DFT results

PBEsol run on NaGeCl3 [R3c, No. 161] finished: unit cell volume (hexagonal axes) = 814.7 Å³, number of atoms in the cell = 30
PBE run on Ca2PtZn [Amm2, No. 38] finished: unit cell volume = 198.8 Å³, number of formula units Z = 2
LDA run on VW2 [I4/mmm, No. 139] finished: unit cell volume = 86.85 Å³, number of formula units Z = 2
r2SCAN run on Sr3La2Sb4 [P21/c, No. 14] finished: unit cell volume = 633.6 Å³, number of atoms in the cell = 18
r2SCAN run on InGaAl2N4 [Cm, No. 8] finished: unit cell volume = 189.1 Å³, number of atoms in the cell = 16, volume per atom = 11.82 Å³
r2SCAN run on InGa2P2Sb [Cm, No. 8] finished: unit cell volume = 590.4 Å³, number of formula units Z = 4
PBE run on TmNi4Be4 [I4/mmm, No. 139] finished: unit cell volume = 203.0 Å³, number of atoms in the cell = 18, volume per atom = 11.28 Å³
PBE run on MnTiO3 [R3c] finished: unit cell volume (hexagonal axes, 30 atoms) = 325.8 Å³